DFT results

Crystal; Space group; Theory; Result
Sc2Mg2CuAgAu2; P-4m2; r2SCAN; electronic density of states N(EF) with SO coupling 0.52 per eV per atom
KTl2IrCl8; P2/m; r2SCAN+rVV10; electronic density of states N(EF) with SO coupling 0.36 per eV per atom
orthorhombic Pd5Sn; Cmmm; r2SCAN; electronic density of states N(EF) with SO coupling 0.48 per eV per atom
YPdPt2; P4/mmm; r2SCAN; electronic density of states N(EF) with SO coupling 0.65 per eV per atom
monoclinic Ba3Mg7Pt4; C2/m; r2SCAN; electronic density of states N(EF) with SO coupling 0.41 per eV per atom
cubic MnNiPtCu; F-43m; r2SCAN; "electronic density of states N(EF) with SO coupling 0.41 per eV per atom; SOC-corrected cohesive energy 4.47 eV per atom"
rhombohedral Cs4Sc3PaSe8; R-3m; r2SCAN+rVV10; electronic density of states N(EF) with SO coupling 0.43 per eV per atom
orthorhombic Hf3Pd4P3; Pnma; r2SCAN; electronic density of states N(EF) with SO coupling 0.44 per eV per atom